Within r²SCAN, K2Al2As2O7 [P-3m1] is found to have a high-frequency dielectric constant ε_∞ (r2SCAN) of 2.73.
NaAlO2 [Fd-3m] was studied in r²SCAN, where its high-frequency dielectric constant ε_∞ (r2SCAN) equals 2.87.
NASICON-type LiTi2(PO4)3 was studied in r²SCAN, where its high-frequency dielectric constant ε_∞ (r2SCAN) equals 3.58.
Within r²SCAN, CsAu3S2 [P-3m1] is found to have a high-frequency dielectric constant ε_∞ (r2SCAN) of 5.58.
Within r²SCAN, CaSbS2Br [Pnma] is found to have a high-frequency dielectric constant ε_∞ (r2SCAN) of 6.33.
beta-GaO(OH) [Pmn21] was studied in r²SCAN, where its high-frequency dielectric constant ε_∞ (r2SCAN) equals 3.72.
Within r²SCAN, Rb2NiP2 [Cmcm] is found to have a high-frequency dielectric constant ε_∞ (r2SCAN) of 6.74.
Within r²SCAN, TlIn2Br3 [Cmcm] is found to have a high-frequency dielectric constant ε_∞ (r2SCAN) of 6.39.